Calculated properties

Compound & Space group & Functional & Directionally averaged Drude plasma energy [eV] \\
\hline
BeCeB & P-62m, no. 189 & r2SCAN, from the Fermi surface & 2.05 \\